Computed values

PBEsol+DMFT gives LiCa2RuO6 in I4/m an electronic heat capacity coefficient γ of 21.47 mJ/(mol K²).

PBEsol+DMFT gives WRh8 in I4/mmm an electronic heat capacity coefficient γ of 26.181 mJ/(mol K²).

PBEsol+DMFT gives SrPd2GeP in I4mm an electronic heat capacity coefficient γ of 4.305 mJ/(mol K²).

PBEsol+DMFT gives CoPtSe4 in P2/m (+3% uniaxial strain along [010], other dimensions held) an electronic heat capacity coefficient γ of 4.392 mJ/(mol K²).

PBEsol+DMFT gives IrRuZnGa in F-43m an electronic heat capacity coefficient γ of 11.160 mJ/(mol K²).

PBEsol+DMFT gives VMnFeAl in F-43m an electronic heat capacity coefficient γ of 17.344 mJ/(mol K²).

PBEsol+DMFT predicts that Rh3Co in Pm-3m (+0.75% [110] uniaxial strain) has an electronic heat capacity coefficient γ of 26.272 mJ/(mol K²).

PBEsol+DMFT predicts that Ta2CrFeRu2 in C2/m (+1.5% [100] uniaxial strain) has an electronic heat capacity coefficient γ of 26.790 mJ/(mol K²).

PBEsol+DMFT predicts that the (010) surface of Y2Cr2C3 in C2/m (8.4 Å film) has an electronic heat capacity coefficient γ of 14.609 mJ/(mol K²).

PBEsol+DMFT gives Ta2CrIr in P4/mmm (-1.2% equibiaxial strain in (001)) an electronic heat capacity coefficient γ of 6.624 mJ/(mol K²).

PBEsol+DMFT gives ScZnNiIn in F-43m an electronic heat capacity coefficient γ of 5.216 mJ/(mol K²).

PBEsol+DMFT gives the (10-11) surface of Pt2NiSi4 in R-3m (9.7 Å film) an electronic heat capacity coefficient γ of 6.356 mJ/(mol K²).

PBEsol+DMFT gives Nb2CrFe3 in P6_3/mmc an electronic heat capacity coefficient γ of 32.730 mJ/(mol K²).

PBEsol+DMFT gives LaPd4Ag in F-43m an electronic heat capacity coefficient γ of 17.964 mJ/(mol K²).

PBEsol+DMFT gives a (100) thin film of CaFe2SiP (~8 Å thick, outermost Ca replaced by Ba) an electronic heat capacity coefficient γ of 42.840 mJ/(mol K²).

PBEsol+DMFT gives Ba2PdNiSb2 in P-6m2 (+1.2% equibiaxial strain in (0001)) an electronic heat capacity coefficient γ of 48.660 mJ/(mol K²).

PBEsol+DMFT gives Rh3PtCu3 in R3m an electronic heat capacity coefficient γ of 27.944 mJ/(mol K²).

PBEsol+DMFT predicts that Ca2CrN2 in C2/m has an electronic heat capacity coefficient γ of 6.880 mJ/(mol K²).

PBEsol+DMFT predicts that Ir2Co5 in R-3m (+0.75% equibiaxial strain in (0001)) has an electronic heat capacity coefficient γ of 82.32 mJ/(mol K²).

PBEsol+DMFT gives Ti3AuIn2 in P4/mmm an electronic heat capacity coefficient γ of 19.710 mJ/(mol K²).

PBEsol+DMFT gives Nb3In in Pm-3n (at 6 GPa) an electronic heat capacity coefficient γ of 20.412 mJ/(mol K²).

PBEsol+DMFT predicts that the (001) IrCo surface in I4_1/amd (d_slab = 9.3 Å) has an electronic heat capacity coefficient γ of 13.218 mJ/(mol K²).

PBEsol+DMFT predicts that VWRhPt in Pmmm has an electronic heat capacity coefficient γ of 5.980 mJ/(mol K²).

PBEsol+DMFT gives CoNiAgCu in Pmm2 (-0.5% uniaxial strain along [001]) an electronic heat capacity coefficient γ of 97.52 mJ/(mol K²).